Computed values

Lu2GeO5 (P21/c) by r2SCAN → ΔEf -3.14 eV per atom
GaAlV4O8 (I-4m2) by r2SCAN+U → ΔEf -2.57 eV per atom
Be2SnGeP4 (I-4) by r2SCAN → ΔEf -0.30 eV per atom
Pd6SeS (Amm2), 1 + 1 superlattice by HSE06 → ΔEf -0.37 eV per atom
GaMo4S8 (F-43m) by r2SCAN-L → ΔEf -0.91 eV per atom
ScTiCu2Si2 (P21/m) by PBEsol → ΔEf -0.64 eV per atom
HfNi5 (F-43m) by r2SCAN → ΔEf -0.32 eV per atom
LiH3NBr (P21) by MACE-MPA-0+D3(BJ) (machine-learned potential) → ΔEf -0.97 eV per atom
ZrSi4C5 (P3m1) by HSE06 (remark: doubtful: it includes the strain energy of another functional's geometry) → ΔEf -0.14 eV per atom
Hf2Zr3TiN6 (hafnium zirconium titanium nitride) (P-62m) by r2SCAN → ΔEf -1.85 eV per atom
Ra2US6 (radium uranium sulfide) (P42/nmc) by r2SCAN+rVV10 → ΔEf -1.73 eV per atom
intermetallic Au3In2Bi2 (C2/m) by optB88-vdW (remark: doubtful: it includes the strain energy of another functional's geometry) → ΔEf 0.03 eV per atom
Li2SnTe3 (lithium tin telluride) (Cc) by r2SCAN → ΔEf -0.70 eV per atom
Cd3Mg3S2Se4 (P3m1) by HSE06 → ΔEf -1.10 eV per atom
Pd5BH4 (R-3m) by r2SCAN → ΔEf -0.10 eV per atom
In32As24P8Cl (Imm2), no spin by r2SCAN+rVV10 → ΔEf -0.33 eV per atom
NaIF6 (R-3) by r2SCAN+D3(BJ)-ATM → ΔEf -1.98 eV per atom
BaPt2In5 (Immm) by r2SCAN → ΔEf -0.67 eV per atom
CsCrPuCl6 (cesium chromium plutonium chloride) (C2) by r2SCAN+U+rVV10 → ΔEf -2.01 eV per atom
BaSr2CdSb2O (I4mm) by PBEsol → ΔEf -1.25 eV per atom
NiAs2S4 (Pnma) by r2SCAN+rVV10 → ΔEf -0.25 eV per atom
intermetallic MgPd6Ag5 (Cmmm) by r2SCAN → ΔEf -0.19 eV per atom
intermetallic Ti4CdAg (P4/mmm) by AM05 → ΔEf -0.08 eV per atom
CsKNa2Hg4P4 (I4mm) by PBEsol → ΔEf -0.13 eV per atom
InGaAl2S6 (indium gallium aluminum sulfide) (R3) by PET-OMat-S (machine-learned potential) → ΔEf -0.74 eV per atom
intermetallic UNi2Al3 (P6/mmm) by r2SCAN (remark: not the ground state) → ΔEf -0.54 eV per atom
intermetallic Re2Al (I4/mmm) by optB88-vdW → ΔEf -0.25 eV per atom
intermetallic La8MgCo2 (C2/m) by r2SCAN → ΔEf 0.02 eV per atom
intermetallic Sr8Rh3Ag2 (Cmmm) by r2SCAN → ΔEf -0.15 eV per atom
Y2Pt6B (yttrium platinum boride) (Fm-3m) by r2SCAN → ΔEf -1.05 eV per atom
RuOF2 (C2/c) by r2SCAN → ΔEf -1.65 eV per atom
intermetallic SrPd2Al8 (C2/m) by r2SCAN → ΔEf -0.49 eV per atom